Compound	Space group	Functional	Result
MgPd8Te2	P-1	r2SCAN meta-GGA	electronic density of states N(EF) with SO coupling 0.39 per eV per atom
AgNiAuO4	Imma	r2SCAN+U	electronic density of states N(EF) with SO coupling 0.37 per eV per atom
Ta2P5	Pnma	r2SCAN meta-GGA	electronic density of states N(EF) with SO coupling 0.43 per eV per atom; atomization energy per atom with SOC 5.16 eV per atom
Au2ZrTe3	P2_1/m	r2SCAN+rVV10	electronic density of states N(EF) with SO coupling 0.12 per eV per atom
Mg2Ni2Sn	C2/c	r2SCAN meta-GGA	electronic density of states N(EF) with SO coupling 0.49 per eV per atom
Hf3Ti4Sn2	C2/m	r2SCAN meta-GGA	electronic density of states N(EF) with SO coupling 0.60 per eV per atom
RbPTeSe3	C2/m	r2SCAN+rVV10	electronic density of states N(EF) with SO coupling 0.31 per eV per atom
Hf2PS	R3m	r2SCAN meta-GGA	electronic density of states N(EF) with SO coupling 0.57 per eV per atom; atomization energy per atom with SOC 5.99 eV per atom
FeIrGa	P-62m	r2SCAN meta-GGA	electronic density of states N(EF) with SO coupling 0.37 per eV per atom
YScPdPt	F-43m	r2SCAN meta-GGA	electronic density of states N(EF) with SO coupling 0.54 per eV per atom
Mn2RhPt	P4/mmm	r2SCAN meta-GGA	electronic density of states N(EF) with SO coupling 0.84 per eV per atom; atomization energy per atom with SOC 4.81 eV per atom
Rh5PtIn6	Cmmm	r2SCAN meta-GGA	electronic density of states N(EF) with SO coupling 0.29 per eV per atom
Ca2Ni4RhSb3	P-4m2	r2SCAN meta-GGA	electronic density of states N(EF) with SO coupling 0.79 per eV per atom
Pt3Cu2	R-3m	r2SCAN meta-GGA	electronic density of states N(EF) with SO coupling 0.71 per eV per atom; atomization energy per atom with SOC 4.79 eV per atom
HfTiCoCu	F-43m	r2SCAN meta-GGA	electronic density of states N(EF) with SO coupling 0.48 per eV per atom; atomization energy per atom with SOC 5.02 eV per atom
PtCuSb4	P2_1/c	r2SCAN meta-GGA	electronic density of states N(EF) with SO coupling 0.45 per eV per atom
Nb5Rh4Au	P4/mmm	r2SCAN meta-GGA	electronic density of states N(EF) with SO coupling 0.82 per eV per atom
Y5Ir2Bi	I4/mcm	r2SCAN meta-GGA	electronic density of states N(EF) with SO coupling 0.77 per eV per atom
MgAu5Ga	P4/mmm	r2SCAN meta-GGA	electronic density of states N(EF) with SO coupling 0.34 per eV per atom
Ag3Au2Zn9	C2/m	r2SCAN meta-GGA	electronic density of states N(EF) with SO coupling 0.23 per eV per atom
ThSb2	P4/nmm	r2SCAN+rVV10	electronic density of states N(EF) with SO coupling 0.35 per eV per atom
Hf2MnRh	P4/mmm	r2SCAN meta-GGA	electronic density of states N(EF) with SO coupling 0.31 per eV per atom; atomization energy per atom with SOC 5.63 eV per atom
TaMnNi	Imma	r2SCAN meta-GGA	electronic density of states N(EF) with SO coupling 1.03 per eV per atom; atomization energy per atom with SOC 5.28 eV per atom
Sc5CoIr4	P4/mmm	r2SCAN meta-GGA	electronic density of states N(EF) with SO coupling 0.23 per eV per atom; atomization energy per atom with SOC 5.98 eV per atom
RuI2Br	Ama2	r2SCAN+rVV10	electronic density of states N(EF) with SO coupling 0.50 per eV per atom
HfZr2Pt9	P4/mmm	r2SCAN meta-GGA	electronic density of states N(EF) with SO coupling 0.06 per eV per atom; atomization energy per atom with SOC 6.38 eV per atom
CsCl-type TaW	-	r2SCAN meta-GGA	electronic density of states N(EF) with SO coupling 0.79 per eV per atom; atomization energy per atom with SOC 7.65 eV per atom
Sr3AuZn3	C2/m	r2SCAN meta-GGA	electronic density of states N(EF) with SO coupling 0.69 per eV per atom
EuAl3AmO7	Cmm2	r2SCAN meta-GGA	electronic density of states N(EF) with SO coupling 0.90 per eV per atom
Pt2HfGa	P6_3/mmc	r2SCAN meta-GGA	electronic density of states N(EF) with SO coupling 0.39 per eV per atom
SrSn4	Imma	r2SCAN meta-GGA	electronic density of states N(EF) with SO coupling 0.44 per eV per atom
Y2ScZrSb2	Immm	r2SCAN+rVV10	electronic density of states N(EF) with SO coupling 0.76 per eV per atom